Compound; Symmetry; Functional; Result
Rb2AuH; Cmcm; r²SCAN+rVV10; "number of electrons in occupied 4p states per Rb atom 6.0; occupied Rb 4p band centre relative to the VBM -11.89 eV; number of electrons in occupied 5d states per Au atom 9.9; occupied Au 5d band centre relative to the VBM -3.17 eV; number of electrons in occupied 1s states per H atom 1.6; occupied H 1s band centre relative to the VBM -1.84 eV"
monoclinic Br4 Cd1 Ga1 I1; C2/m, No. 12; r²SCAN+rVV10; "number of electrons in occupied 4d states per Cd atom 10; occupied Cd 4d band centre relative to the VBM -8.02 eV; number of electrons in occupied 4s states per Ga atom 1.0; occupied Ga 4s band centre relative to the VBM -7.59 eV; number of electrons in occupied 4p states per Ga atom 1.6; number of electrons in occupied 5p states per I atom 5.5"
triclinic C8H20AlN3; P-1, No. 2; r²SCAN+rVV10; "number of electrons in occupied 2p states per N atom 3.4; occupied N 2p band centre relative to the VBM -4.40 eV; number of electrons in occupied 1s states per H atom 0.7; occupied H 1s band centre relative to the VBM -5.43 eV; number of electrons in occupied 3p states per Al atom 1.1; occupied Al 3p band centre relative to the VBM -2.90 eV"
monoclinic K1 O6 Tl1 V2; C2/c, No. 15; r2SCAN; "number of electrons in occupied 3d states per V atom 3.0; occupied V 3d band centre relative to the VBM -3.44 eV; number of electrons in occupied 2p states per O atom 4.8; occupied O 2p band centre relative to the VBM -2.48 eV"
monoclinic Ag7 Ga3; C2/m, No. 12; r2SCAN; "number of electrons in occupied 4d states per Ag atom 9.8; normalized first moment of the occupied Ag 4d projected density of states about EF -5.20 eV; number of electrons in occupied 4s states per Ga atom 1.4; normalized first moment of the occupied Ga 4s projected density of states about EF -6.38 eV; number of electrons in occupied 4p states per Ga atom 2.5; normalized first moment of the occupied Ga 4p projected density of states about EF -3.50 eV"
orthorhombic Ba2 In1 S5 Sm1; Cmc21, No. 36; r²SCAN+rVV10; "number of electrons in occupied 3p states per S atom 5.0; occupied S 3p band centre relative to the VBM -1.44 eV"
triclinic C30H18N4O6; P1, No. 1; r²SCAN+rVV10; "number of electrons in occupied 2p states per C atom 2.7; occupied C 2p band centre relative to the VBM -5.06 eV; number of electrons in occupied 1s states per H atom 0.7; occupied H 1s band centre relative to the VBM -6.03 eV; number of electrons in occupied 2p states per O atom 4.3; occupied O 2p band centre relative to the VBM -4.35 eV"
orthorhombic Ag3 Sb1 Se4; Pmn21, No. 31; r²SCAN+rVV10; "number of electrons in occupied 4d states per Ag atom 9.8; occupied Ag 4d band centre relative to the VBM -3.58 eV; number of electrons in occupied 5s states per Sb atom 1.5; occupied Sb 5s band centre relative to the VBM -10.67 eV; number of electrons in occupied 5p states per Sb atom 2.6; number of electrons in occupied 4p states per Se atom 4.6"
monoclinic Ca2 Na2 S6 U1; C2/m, No. 12; r²SCAN+rVV10; "number of electrons in occupied 6d states per U atom 2.9; number of electrons in occupied 5f states per U atom 2.8; occupied U 5f band centre relative to the VBM -0.96 eV; number of electrons in occupied 3p states per S atom 4.8; occupied S 3p band centre relative to the VBM -1.38 eV"
HfTaIr6; P4/mmm; r2SCAN; "number of electrons in occupied 5d states per Hf atom 3.1; normalized first moment of the occupied Hf 5d projected density of states about EF -3.45 eV; number of electrons in occupied 5d states per Ta atom 3.9; normalized first moment of the occupied Ta 5d projected density of states about EF -3.64 eV; number of electrons in occupied 5d states per Ir atom 7.9; normalized first moment of the occupied Ir 5d projected density of states about EF -3.30 eV"
tetragonal Ga12 La2 Pd1; P4/nbm, No. 125; r2SCAN; "number of electrons in occupied 4s states per Ga atom 1.0; normalized first moment of the occupied Ga 4s projected density of states about EF -6.63 eV; number of electrons in occupied 4p states per Ga atom 2.0; normalized first moment of the occupied Ga 4p projected density of states about EF -3.59 eV"
Y4SiBiSe2; P2/m; r²SCAN+rVV10; "number of electrons in occupied 4d states per Y atom 2.0; number of electrons in occupied 3p states per Si atom 3.3; normalized first moment of the occupied Si 3p projected density of states about EF -1.89 eV; number of electrons in occupied 6s states per Bi atom 1.5; normalized first moment of the occupied Bi 6s projected density of states about EF -11.39 eV; number of electrons in occupied 6p states per Bi atom 3.8"